Calculated properties

| crystal | symmetry | functional | result | observed |
|---|---|---|---|---|
| ordered PbTe0.75S0.25 | #123 | HSE06 hybrid DFT | calculated least direct gap 0.55 eV; calculated band gap with spin-orbit coupling 0.00 eV | - |
| NiMg3O4 | #221 | HSE06 hybrid DFT | calculated least direct gap 5.48 eV | - |
| zinc-blende beryllium selenide | #216 | HSE06 hybrid DFT | calculated least direct gap 5.43 eV; density 4.28 g/cm³; energy above competing phases -939 meV/atom | smallest direct gap 5.5 eV (zincblende, direct gap at zone centre), density 4.315 g/cm³ (sphalerite) |
| NbTl2LiS4 | #70 | HSE06 hybrid DFT | calculated least direct gap 2.96 eV; calculated band gap with spin-orbit coupling 2.74 eV; calculated least direct gap with spin-orbit coupling 2.88 eV | - |
| AgNaO2 | #12 | r2SCAN meta-GGA | calculated least direct gap 1.36 eV | - |
| ZrKRb2SeClF4 | #44 | HSE06 hybrid DFT | calculated least direct gap 4.61 eV; calculated band gap with spin-orbit coupling 4.52 eV | - |
| SrBrCl | #11 | r2SCAN+rVV10 | calculated least direct gap 5.62 eV | - |
| Cr2Sr6Li2ON8 | #2 | GW (G0W0 from r2SCAN) | calculated least direct gap 3.16 eV; quasiparticle weight at valence top 0.74; calculated band gap with spin-orbit coupling 3.13 eV; calculated least direct gap with spin-orbit coupling 3.16 eV | - |